r2SCAN+rVV10 run on V₃Se₄ [C2/m] finished: maximum local magnetic moment = 1.97 μ_B, magnetization = 0.00 T, unsigned degree of spin polarisation at EF = 0.00 %, energy change from FM to the most stable non-FM ordering = -60 meV per magnetic atom
r2SCAN meta-GGA run on BiCd3O6 [R-3] finished: maximum local magnetic moment = 0.16 μ_B, magnetization = 0.08 T, unsigned degree of spin polarisation at EF = 100 %, energy change from FM to the most stable non-FM ordering = 11 meV per magnetic atom
r2SCAN meta-GGA run on Y₂Ti₃B₂ [P6₃/mmc] finished: maximum local magnetic moment = 1.02 μ_B, magnetization = 0.00 T, unsigned degree of spin polarisation at EF = 0.00 %, energy change from FM to the most stable non-FM ordering = -21 meV per magnetic atom
r2SCAN meta-GGA run on Mn₃ZrN₃ [P6₃/mmc] finished: maximum local magnetic moment = 3.52 μ_B, magnetization = 0.61 T, unsigned degree of spin polarisation at EF = 54 %
r2SCAN meta-GGA run on La₉In₃O₂ [P3̄m1] finished: maximum local magnetic moment = 0.14 μ_B, magnetization = 0.00 T, unsigned degree of spin polarisation at EF = 0.00 %, energy change from FM to the most stable non-FM ordering = -24 meV per magnetic atom
r2SCAN meta-GGA run on GdAgO₃ [Pbcm] finished: maximum local magnetic moment = 6.87 μ_B, magnetization = 0.00 T, energy change from FM to the most stable non-FM ordering = -1 meV per magnetic atom
r2SCAN meta-GGA run on V2ReMn [Fm-3m] finished: maximum local magnetic moment = 2.65 μ_B, magnetization = 0.04 T, unsigned degree of spin polarisation at EF = 26 %
r2SCAN+U run on Na₄NiO₄ [P1̄] finished: maximum local magnetic moment = 1.99 μ_B, magnetization = 0.00 T, energy change from FM to the most stable non-FM ordering = -10 meV per magnetic atom
r2SCAN meta-GGA run on Ni₂FeSbO₆ [R3] finished: maximum local magnetic moment = 3.85 μ_B, magnetization = 0.00 T, energy change from FM to the most stable non-FM ordering = -47 meV per magnetic atom
r2SCAN meta-GGA run on CuZn₂O₃ [P2/m] (remark: the magnetic order is undecided) finished: maximum local magnetic moment = 0.63 μ_B, magnetization = 0.00 T, energy change from FM to the most stable non-FM ordering = 0.0 meV per magnetic atom
r2SCAN meta-GGA run on Cu3MoO6 [P-1] (remark: the magnetic order is undecided) finished: maximum local magnetic moment = 0.62 μ_B, magnetization = 0.20 T, unsigned degree of spin polarisation at EF = 100 %, energy change from FM to the most stable non-FM ordering = 2.1 meV per magnetic atom
r2SCAN meta-GGA run on VPd₂ [Immm] finished: maximum local magnetic moment = 1.57 μ_B, magnetization = 0.00 T, unsigned degree of spin polarisation at EF = 0.00 %, energy change from FM to the most stable non-FM ordering = -121 meV per magnetic atom